Computed values

Crystal  Symmetry  Method  Result
Zr2FeSb  P21/m  r2SCAN meta-GGA  cell volume V 162.8 Å³; number of atoms in the cell 8; volume per atom 20.35 Å³
Mg5Zn3SSe7  R3m  PET-OMat-S (machine-learned potential)  cell volume V (hexagonal axes) 1209 Å³; number of formula units Z 3; volume per atom 25.19 Å³
InRhZnZr  F-43m, #216  SevenNet-l3i5 (machine-learned potential)  cell volume V 281.9 Å³; number of formula units Z 4; volume per atom 17.62 Å³
CdK2O4Pb  P2/m, #10  MACE-MPA-0 (machine-learned potential)  cell volume V (Z = 1) 129.5 Å³
AcFe9Si4  P63/mmc, #194  r2SCAN meta-GGA  cell volume V (28 atoms) 382.8 Å³
Ag4Au4Pb  I4/mmm, #139  HSE06 hybrid DFT  cell volume V 336.9 Å³; number of atoms in the cell 18
CdGaNO  Pca21, #29  GGA-PBEsol  cell volume V (Z = 4) 213.6 Å³; volume per atom 13.35 Å³
Ga2GeSe  I-42d  r2SCAN meta-GGA  cell volume V 380.0 Å³; number of formula units Z 4
TiNbSi2  P4/mmm  r2SCAN meta-GGA  cell volume V (Z = 1) 67.14 Å³
delafossite AlCuO2  R-3m, #166  revPBE  cell volume V (hexagonal axes) 126.9 Å³; number of formula units Z 3
wolframite InO4Ta  P2/c, #13  MS2  cell volume V (Z = 2) 145.4 Å³; volume per atom 12.12 Å³
Ga2GeTe4  P-3m1, #164  r2SCAN meta-GGA  cell volume V (7 atoms) 223.8 Å³
Br4Cl2OTc2  C2/m, #12  r2SCAN+rVV10  cell volume V (18 atoms) 433.3 Å³
VMn2  I4/mmm  SCAN  cell volume V (6 atoms) 66.99 Å³
GeO4Si  P63, #173  PET-OMAD-S (machine-learned potential)  cell volume V 199.7 Å³; number of formula units Z 2
AsO6SbSn  P312, #149  HSE06 hybrid DFT  cell volume V (9 atoms) 120.5 Å³; volume per atom 13.39 Å³
L12 Pd3Mn  Pm-3m  r2SCAN meta-GGA  cell volume V (4 atoms) 59.62 Å³
Ge2MoSi2Ti  C2, #5  GGA-PBEsol  cell volume V (Z = 2) 171.9 Å³
HfMoSi  P-62m, #189  r2SCAN meta-GGA  cell volume V (Z = 3) 147.8 Å³; volume per atom 16.42 Å³
Na2SrSnTe4  I-42m  PET-MAD-S 1.6 (machine-learned potential)  cell volume V (Z = 2) 519.8 Å³; volume per atom 32.49 Å³
LaPt4Rh  Cmmm, #65  r2SCAN meta-GGA  cell volume V (Z = 2) 220.6 Å³
W3SiN5  P321  r2SCAN meta-GGA  cell volume V 583.2 Å³; number of atoms in the cell 54
Cd2STe  P3m1  PET-OMAD-S (machine-learned potential)  cell volume V (4 atoms) 117.0 Å³; volume per atom 29.26 Å³
AlAsIn2P2  P1, #1  PET-OMat-S (machine-learned potential)  cell volume V (6 atoms) 151.7 Å³